First-principles data

Crystal	Space group	Method	Remark	Result
monoclinic Nb2 O6 Sc1	P2_1/c	r2SCAN meta-GGA	-	conventional cell volume 213.7 Å³; number of formula units Z 2; volume per atom 11.87 Å³
Ti3VCN3	R3m	DFT (PBEsol)	-	conventional cell volume (hexagonal axes, Z = 3) 220.4 Å³
orthorhombic Al1 Ta1	Cmmm	MS1	-	conventional cell volume (Z = 2) 65.67 Å³
Hf2RhPt	Pmc21	r2SCAN meta-GGA	-	conventional cell volume (Z = 2) 145.5 Å³; volume per atom 18.19 Å³
monoclinic Ni1 O3 Rb3	P2_1/c	r2SCAN+U	-	conventional cell volume (56 atoms) 1119 Å³
InSiS3	P-31m	r2SCAN meta-GGA	-	conventional cell volume 229.9 Å³; number of formula units Z 2
trigonal divanadium carbide	P-3m1	DFT (PBEsol)	-	conventional cell volume 31.70 Å³; number of formula units Z 1
tetragonal Cd1 Hg4 Se5	I-4m2	r2SCAN meta-GGA	-	conventional cell volume 588.2 Å³; number of formula units Z 2; volume per atom 29.41 Å³
L12-ordered CuAu3	-	PET-OMat-S (machine-learned potential)	-	conventional cell volume 65.90 Å³; number of formula units Z 1
trigonal Ag2 Pt4 S3 Se3	P3m1	DFT (PBEsol)	-	conventional cell volume 226.8 Å³; number of formula units Z 1
cubic Al4 Cd1 Ir4 Mg3 Rh4	P-43m	DFT (PBEsol)	-	conventional cell volume 224.1 Å³; number of formula units Z 1; volume per atom 14.01 Å³
hexagonal Ag1 La2 Zn3	P-6m2	HISS+SOC	doubtful: it relaxed to a cell whose proportions differ from the given one's by over 8%	conventional cell volume 145.5 Å³; number of atoms in the cell 6; volume per atom 24.25 Å³